Within DFT (r2SCAN), LaIr$_{2}$Sn$_{4}$ (#62) is found to have a number of electrons in occupied 5s states per Sn atom of 1.4, a centroid of the occupied Sn 5s PDOS (E$_{F}$ = 0) of -7.82 eV, a number of electrons in occupied 5p states per Sn atom of 2.5 and a centroid of the occupied Sn 5p PDOS (E$_{F}$ = 0) of -3.58 eV.
the silver indium telluride (001) (I$\bar{4}$2d)/yttrium orthosilicate (10$\bar{1}$) (C2/c) heterojunction was studied in r2SCAN+rVV10 with HSE06 band edges, where its ΔE$_{v}$ (film relative to the substrate) equals 2.75 eV and its ΔE$_{c}$ (film relative to the substrate) equals -3.01 eV.